Calculated properties

At the DFT (PBEsol) level, HfTiNi4Si4 (Cmmm) shows a N(E) within ~0.2 eV of E_F of 0.710 states/eV per atom. According to hybrid DFT (HSE06), substitutional Mn on the Sr site in rhombohedral Sr2O(CN2) (R-3m, #166) (remark: further charges may be stable) has a (3-/-) transition level above the valence band of 4.88 eV and a (3-/-) transition level below the conduction band of 0.03 eV. According to r²SCAN+rVV10, TiIr3(100)/InGa3N4(010) [wurtzite (11-20)] has a shortest film–substrate distance of 1.91 angstrom and an interface dipole (ID) of 0.54 eV. At the MACE-MPA-0 (machine-learned potential) level, trigonal PbAl2ZrO6 (P-3m1, #164) (remark: without LO-TO splitting) shows an ω_max(Γ) of 837 cm⁻¹. According to r²SCAN+U+rVV10, monoclinic BaMnCl5 (Cc, #9) has a highest spin moment in any atom-centred sphere of 3.72 μ_B and an energy change from the most favourable altermagnetic order to the most favourable competing order of -1.2 meV per magnetic atom. According to DFT (r2SCAN), tetragonal ScHfCoZn (P4mm, #99) has a B_0 of 108 GPa. According to rev-vdW-DF2, La2Te2S (R-3m) has a harmonic average of the effective mass of holes over crystal directions of 1.559 m_0. According to r²SCAN+rVV10 shifted to the HSE06 gap, KLiSnSe2 (C2/m) has a theoretical optical absorption onset relative to E_g of 0.39 eV, a direct absorption edge (α = 10 μm⁻¹) of 2.80 eV, a coefficient of direct absorption for 589 nm light of 1.3 per μm and an ideal PCE at 0.5 μm absorber thickness (direct transitions only) of 16.6 %. According to r²SCAN+rVV10, orthorhombic Y2ZrSe5 (Cmcm, #63) has an E above hull of 119 meV/atom, an atomization energy per atom of 5.36 eV per atom and a theoretical density of 4.55 g/cc. According to hybrid DFT (HSE06), tetragonal K2PdBr5 (I4mm, #107) has a maximum absolute site-projected moment within Pd spheres of 0.41 μ_B and a maximum absolute site-projected moment within Br spheres of 0.25 μ_B. According to hybrid DFT (HSE06), rhombohedral ScO (R-3m, #166) has a theoretical E_gap of 0.00 eV. According to DFT (r2SCAN), Ca5Al2 (Ibam) has a density of electronic states at ε_F of 0.34 per eV per atom. According to SevenNet-l3i5 (machine-learned potential), monoclinic Au3CoNi2O6 (C2/m, #12) (remark: not the ground state) has a B_0 of 129 GPa. According to DFT (LDA), tetragonal Pb2CaAsBr2Cl (P4/mmm, #123) (in the Pb2CaSbBr2Cl lattice) has a lowest Γ-point phonon frequency excluding acoustic modes (imaginary reported as negative) of -72.13 cm⁻¹. At the HSE06 + spin-orbit coupling level, holes in CaNbF7 (P21/m) shows a Seebeck coefficient S at T = 900 K and doping concentration 1e+18 cm⁻³ of 828 μV K⁻¹, a Seebeck coefficient S at T = 900 K and doping concentration 1e+19 cm⁻³ of 629 μV K⁻¹, a Seebeck coefficient S at T = 900 K and doping concentration 1e+20 cm⁻³ of 431 μV K⁻¹ and a Seebeck coefficient S at T = 900 K and doping concentration 1e+21 cm⁻³ of 236 μV K⁻¹. At the hybrid DFT (HSE06) level, monoclinic CeTaO4 (P21/c, #14) shows a theoretical E_gap of 2.73 eV.